Calculated properties

InRhAu₂ (P4/mmm, no. 123) by r2SCAN meta-GGA => cell volume V 68.08 Å³, number of atoms in the cell 4, volume per atom 17.02 Å³
Pd₃TeSe₅ (R3, no. 146) by rev-vdW-DF2 => cell volume V (hexagonal axes) 559.3 Å³, number of atoms in the cell 27
FeCo2Ir2ZnGa2 (Fmm2) by MACE-MPA-0 (machine-learned potential) => cell volume V (Z = 8) 835.9 Å³
ThCr2Si2-type Co₂RbSe₂ by DFT (PBEsol) (remark: doubtful: it relaxed to a cell whose proportions differ from the given one's by over 8%) => cell volume V (10 atoms) 198.0 Å³
FeCoNi (I4mm) by SevenNet-0 (machine-learned potential) (remark: doubtful: it relaxed to a cell whose proportions differ from the given one's by over 8%) => cell volume V (6 atoms) 65.38 Å³, volume per atom 10.90 Å³
diamond cubic Si (Fd-3m) by DFT-LDA => cell volume V (8 atoms) 159.9 Å³
Zn₂Ag₅Ca (Immm, no. 71) by r2SCAN meta-GGA => cell volume V 307.8 Å³, number of atoms in the cell 16, volume per atom 19.24 Å³
CuY₂O₄ (Cmce, no. 64) by DFT (PBEsol) => cell volume V (28 atoms) 343.0 Å³, volume per atom 12.25 Å³
RuAg2S2F4 (C2/m) by DFT-LDA => cell volume V 245.9 Å³, number of atoms in the cell 18
BiI2 (I4/mmm) by r²SCAN+D3(BJ) => cell volume V 208.7 Å³, number of formula units Z 2
2H-PbI₂ (P3̄m1, no. 164) by PBE+D3(BJ) => cell volume V (3 atoms) 125.5 Å³
Ba₆Se₃TeS₂ (C2/m, no. 12) by DFT (PBEsol) => cell volume V (24 atoms) 841.8 Å³
SnTiPbO₆ (Pca2₁, no. 29) by r²SCAN+rVV10 => cell volume V (Z = 4) 422.3 Å³
Fe₂Ge₃ (P4̄c2, no. 116) by r²SCAN+rVV10 => cell volume V (20 atoms) 276.4 Å³
MoCuKN₂ (P4̄m2, no. 115) by SevenNet-l3i5 (machine-learned potential) => cell volume V 82.92 Å³, number of atoms in the cell 5
V₃TiC₄ (R3̄m, no. 166) by r2SCAN meta-GGA => cell volume V (hexagonal axes) 220.3 Å³, number of formula units Z 3, volume per atom 9.180 Å³